Simulation summary

lead niobate in Amm2 by r²SCAN+rVV10 => cell volume V 251.8 Å³, number of formula units Z 2
TiNbZn6 in P4/mmm by SevenNet-0 (machine-learned potential) => conventional cell volume 121.8 Å³, number of atoms in the cell 8
Gd8Lu7IrO24 in P-1 by HSE06 => cell volume (Z = 1) 542.0 Å³, volume per atom 13.55 Å³
OsHBr2Cl4 in C2/m by HSE06+D3 => conventional cell volume (16 atoms) 433.3 Å³
La2PdAg3Sn4 in P-4m2 by r2SCAN => volume of the conventional unit cell (10 atoms) 242.2 Å³, volume per atom 24.22 Å³
Ag2PbSSe2 in Cmc21 by PET-OMAD-S (machine-learned potential) => cell volume V (Z = 4) 642.4 Å³
Mg2Cd5Se7 in R3m by PET-OMat-S+D3(BJ) (machine-learned potential) => unit cell volume (hexagonal axes, 42 atoms) 1170 Å³
Ti6GaSi in Pm-3 by r2SCAN => volume of the unit cell (8 atoms) 126.6 Å³, volume per atom 15.82 Å³